First-principles data

With PBE, we obtain for zincblende CuCl a cell volume of 159.3 Å³ and a number of formula units Z of 4.

With r2SCAN, we obtain for In3Ga5P8 (space group R3m) a cell volume (hexagonal axes) of 1069 Å³ and a number of formula units Z of 3.

Calculations on Zr2AuZn6 (space group P-3m1) with r2SCAN yield a cell volume of 146.8 Å³ and a number of atoms in the cell of 9.

With r2SCAN, we obtain for Ti4CSb (space group C2/c) a cell volume (Z = 4) of 379.9 Å³.